Simulation summary

Compound  Symmetry  measured  Method  Result
cubic yttrium indium oxide (Y3InO)  #221  -  r2SCAN meta-GGA  phonon contribution to the entropy (T = 50 K) 18.0 J/(mol K); phonon contribution to the entropy (T = 100 K) 59.5 J/(mol K); phonon contribution to the entropy (T = 200 K) 125.5 J/(mol K); phonon contribution to the entropy (T = 298 K) 170.5 J/(mol K); phonon contribution to the entropy (T = 600 K) 254.0 J/(mol K); phonon contribution to the entropy (T = 1000 K) 317.0 J/(mol K)
orthorhombic intermetallic Zr2Ni2Cu  #71  -  r2SCAN meta-GGA  energy above the hull (EAH) 40 meV atom⁻¹; cohesive energy 5.27 eV per atom; electronic density of states at the Fermi level N(E_F) 0.75 per eV per atom; band value of the electronic specific heat coefficient 8.80 mJ/(mol K²); mass density 7.82 g cm⁻³
V3RuRh2  Cmmm  -  r2SCAN meta-GGA  energy above the hull (EAH) 72 meV atom⁻¹; cohesive energy 5.53 eV per atom; electronic density of states at the Fermi level N(E_F) 0.87 per eV per atom; band value of the electronic specific heat coefficient 12.30 mJ/(mol K²); mass density 9.37 g cm⁻³
rhombohedral manganese iron niobium oxide (Mn2FeNbO6)  #146  -  r²SCAN+U  phonon contribution to the entropy (T = 50 K) 9 J/(mol K); phonon contribution to the entropy (T = 100 K) 44 J/(mol K); phonon contribution to the entropy (T = 200 K) 127 J/(mol K); phonon contribution to the entropy (T = 298 K) 199 J/(mol K); phonon contribution to the entropy (T = 600 K) 352 J/(mol K); phonon contribution to the entropy (T = 1000 K) 475 J/(mol K)
diamond-cubic Ge  Fd-3m  linear thermal expansion coefficient = 6 10⁻⁶/K (diamond (A4), mean value), Grüneisen parameter = 0.72 (298 K), heat capacity = 23.4 J/(mol K) (diamond, 298 K), standard entropy = 31.09 J/(mol K) (cubic, 298.15 K)  DFT (PBEsol)  directionally averaged linear coefficient of thermal expansion (CTE) at 300 K 6.367 ppm/°C; thermodynamic Grüneisen parameter γ_th at 300 K 0.766; C_p(300 K) 23.24 J/(mol K); entropy (298.15 K) 32.38 J/(mol K)
monoclinic manganese iron boride (Mn3FeB4)  #7  -  PBEsol+DMFT  γ 90.16 mJ/(mol K²)
Rb2(NH3)2C2  C2/m  -  r2SCAN meta-GGA  phonon contribution to the entropy (T = 50 K) 37 J/(mol K); phonon contribution to the entropy (T = 100 K) 92 J/(mol K); phonon contribution to the entropy (T = 200 K) 178 J/(mol K); phonon contribution to the entropy (T = 298 K) 239 J/(mol K); phonon contribution to the entropy (T = 600 K) 367 J/(mol K); phonon contribution to the entropy (T = 1000 K) 479 J/(mol K)
tetragonal intermetallic Y3Rh2Au  #123  -  r2SCAN meta-GGA  energy above the hull (EAH) 18 meV atom⁻¹; cohesive energy 5.33 eV per atom; electronic density of states at the Fermi level N(E_F) 0.56 per eV per atom; band value of the electronic specific heat coefficient 7.86 mJ/(mol K²); mass density 8.82 g cm⁻³; formation energy E_f calculated with spin–orbit coupling (SOC) -0.889 eV per atom